Calculations on Gd2MnCl (P63/mmc) with PBE yield a unit-cell volume (Z = 4) of 438.9 Å³.
With revPBE, we obtain for rock-salt LaSe (Fm-3m) a unit cell volume (Z = 4) of 231.9 Å³ and a volume per atom of 28.99 Å³.
Calculations on BaTiB$_{2}$O$_{6}$ (Cm, monoclinic) with r2SCAN yield a unit cell volume of 259.6 Å³ and a number of atoms in the cell of 20.
With r2SCAN+rVV10, we obtain for InMnGaF6 (P312) a unit cell volume of 144.9 Å³, a number of atoms in the cell of 9 and a volume per atom of 16.09 Å³.
Calculations on YFe$_{2}$Al$_{2}$ (I4/mmm, tetragonal) with MACE-MPA-0 (machine-learned potential) yield a unit cell volume (10 atoms) of 166.1 Å³ and a volume per atom of 16.61 Å³.
With r2SCAN+U, we obtain for cubic perovskite BaFeO$_{3}$ a cell volume (Z = 1) of 62.15 Å³.
With LAK, we obtain for K2InScS4 (P-3m1) a cell volume (8 atoms) of 191.4 Å³.
With PET-MAD-S 1.6 (machine-learned potential), we obtain for Nb$_{2}$MoRu (P4/mmm, tetragonal) a volume of the conventional unit cell of 65.35 Å³ and a number of formula units Z of 1.